Simulation summary

CuGaCl4 (P2/m) by PET-OMAD-S+D3(BJ) (machine-learned potential) → unit cell volume 117.0 Å³, number of atoms in the cell 6